Simulation summary

Q: What does r²SCAN give for Co1 Fe4 Ga1 (P4/mmm, no. 123)?
A: The volume of the unit cell is 71.55 Å³ and the number of atoms in the cell is 6.

Task: estimate the PET-OMat-S (machine-learned potential) result for Mo1 Nb7 (P4/mmm, no. 123).
Answer: unit cell volume (8 atoms) 143.3 Å³

Task: estimate the r²SCAN+rVV10 result for Br8 Ga2 Pd1 (C2/m, no. 12).
Answer: volume of the unit cell 681.6 Å³, number of atoms in the cell 22 and volume per atom 30.98 Å³

Task: estimate the revTPSS result for Hg2 Pb1 Te3 (P$\bar{3}$m1, no. 164).
Answer: volume of the unit cell (Z = 1) 178.0 Å³ and volume per atom 29.67 Å³